First-principles data

LDA run on MnAs [Fm3̄m, cubic] finished: cell volume (Z = 4) = 122.2 Å³
GGA-PBEsol run on rutile GeO₂ [P4₂/mnm, tetragonal] finished: cell volume = 56.64 Å³, number of formula units Z = 2
GGA-PBEsol run on Y2MnCo2 [Immm] finished: cell volume = 170.9 Å³, number of atoms in the cell = 10
r²SCAN run on ScZr₂Al [P4/mmm, tetragonal] finished: cell volume = 83.91 Å³, number of atoms in the cell = 4, volume per atom = 20.98 Å³